Simulation summary

La$_2$NiO$_4$ (Cmce) by HSE06 (remark: doubtful: the run may have ended in a false, metastable or unconverged electronic or spin state) => magnetization M 0.1 Bohr magnetons per atom